compound	symmetry	theory	volume of the unit cell (66 atoms) [Å³]
Pb8Zn3F22	P21/c	DFT (r2SCAN)	974.8